Within r2SCAN+rVV10, ZnIn2Se2S2 [C2] (at 600 K) is found to have a cubic-to-harmonic force ratio in percent at classical thermal displacements of 28, a % of heat-carrying phonon scattering from 4ph processes of 16 and an off-diagonal contribution to lattice thermal conductivity in percent of 4.
Within r2SCAN+rVV10, Mo₂GaC(0001)/Cu₂GeSe₃(010) (remark: this method failed a lab check: work of separation) is found to have a work of interfacial separation of 3.06 J/m2.
Within r2SCAN meta-GGA, ordered Cs₀.₅Rb₀.₅BiO₂ [C2] is found to have an average Bader charge of Cs of 0.83 e, an average Bader charge of Rb of 0.85 e, an average Bader charge of Bi of 1.69 e and an average Bader charge of O of -1.27 e.
C₉H₅O₅Re [P1̄] was studied in r2SCAN+rVV10, where its calculated smallest direct gap equals 3.57 eV and its calculated Eg (with SOC) equals 3.44 eV.
amorphous 71ZnO–29ZrO₂ (mol%) was studied in r2SCAN meta-GGA (remark: a learned potential made the glass), where its static dielectric constant equals 16.5.
Ba2EuSbO6 [Fm-3m] was studied in HSE06 hybrid DFT, where its calculated smallest direct gap equals 3.73 eV.
MgZn2O3 [Cc] was studied in r2SCAN meta-GGA, where its rms displacement of O along one axis at 0 K equals 5.4 pm, its rms displacement of O along one axis at 300 K equals 8.1 pm, its rms displacement of Mg along one axis at 0 K equals 5.0 pm, its rms displacement of Mg along one axis at 300 K equals 8.0 pm, its rms displacement of Zn along one axis at 0 K equals 4.2 pm and its rms displacement of Zn along one axis at 300 K equals 8.4 pm.
Within r2SCAN meta-GGA, HfNiRu2B [P4/mmm] is found to have a magnetic moment of 0.19 Bohr magnetons per atom.
In the lab, ZnSe0.5Te0.5 (alloy, F-43m) shows a band gap of 2.12 eV. Zn2SeTe [R3m] was studied in HSE06 hybrid DFT, where its calculated smallest valence-to-conduction band gap at the same k-point equals 1.401 eV.
Within HSE06 with spin–orbit coupling, free carriers (electrons) in Ba₃SiS₅ [Pnma] is found to have a Seebeck coefficient at 600 K and a carrier concentration of 1e+18 cm⁻³ of -635 uV/K, a Seebeck coefficient at 600 K and a carrier concentration of 1e+19 cm⁻³ of -438 uV/K, a Seebeck coefficient at 600 K and a carrier concentration of 1e+20 cm⁻³ of -253 uV/K and a Seebeck coefficient at 600 K and a carrier concentration of 1e+21 cm⁻³ of -103 uV/K.
Within r2SCAN meta-GGA, Ca5YO6 [C2/m] is found to have a calculated energy band gap of 0.00 eV.
Al₇Te₁₀ (aluminum telluride) [R32] was studied in r2SCAN+rVV10 and r2SCAN (remark: signs depend on the cell's orientation), where its piezoelectric matrix element d11 (strain-charge form) equals 1.5 pC/N and its piezoelectric matrix element d14 (strain-charge form) equals -1.2 pC/N.
Within r2SCAN meta-GGA, CrMnPt₆ intermetallic [P4/mmm] is found to have a Mn-site Vzz of 0.22 ×10²¹ V/m², a manganese electric field gradient (EFG) asymmetry parameter of 0.00, a Mn quadrupolar coupling magnitude of 1.78 MHz and a highest NQR transition frequency for Mn of 0.534 MHz.
Within r2SCAN+rVV10 with HSE06 band edges, TlAgTe(001) on WSe₂(0001) is found to have a valence band offset Ev(film) − Ev(substrate) of 0.525 eV and a conduction band offset Ec(film) − Ec(substrate) of -0.0110 eV.
YP₃O₉ [Cc] was studied in r2SCAN meta-GGA, where its ε∞ equals 2.43, its ε_ion equals 3.19, its index of refraction equals 1.56, its birefringence equals 0.024, its sub-gap reflectivity R equals 0.048 and its electronic polarizability equals 14.8 Å³ per formula unit.
NaIn2I3 [Immm] was studied in DFT-LDA, where its hole effective mass (harmonic mean over directions) equals 0.382 m₀.